r²SCAN+U predicts that SrLaFeO4 in #107 has a unit-cell volume of 190.4 Å³ and a number of formula units Z of 2.

rigid-ion Morse (force field) gives CaMgO2 in #59 a unit-cell volume (Z = 2) of 93.14 Å³.

r²SCAN gives Rb3PbLa4Ta5O21 in P21/m a unit-cell volume of 1136 Å³ and a number of formula units Z of 2.

PBEsol gives elpasolite Cs2KBiCl6 a unit-cell volume of 1419 Å³, a number of atoms in the cell of 40 and a volume per atom of 35.48 Å³.

r²SCAN gives TaIrGe in P4/nmm a unit-cell volume of 114.0 Å³, a number of formula units Z of 2 and a volume per atom of 18.99 Å³.

HSE06+D3 gives CaSe in R-3m a unit-cell volume (hexagonal axes, Z = 6) of 462.1 Å³.

revPBE gives InAlO3 in #8 a unit-cell volume of 236.0 Å³ and a number of atoms in the cell of 20.

MACE-MPA-0 (machine-learned potential) gives RuCo2IrSi8 in #65 a unit-cell volume of 338.0 Å³ and a number of atoms in the cell of 24.

r²SCAN predicts that NaAuPbSe2 in #13 has a unit-cell volume of 276.5 Å³ and a number of formula units Z of 2.

PBEsol predicts that ScYAl2O6 in I-42m has a unit-cell volume of 193.2 Å³, a number of atoms in the cell of 20 and a volume per atom of 9.658 Å³.

r²SCAN+rVV10 gives PbZr4S8 in #166 a unit-cell volume (hexagonal axes) of 959.4 Å³, a number of atoms in the cell of 39 and a volume per atom of 24.60 Å³.

PBEsol predicts that MnAl in Pm-3m has a unit-cell volume (Z = 1) of 24.77 Å³.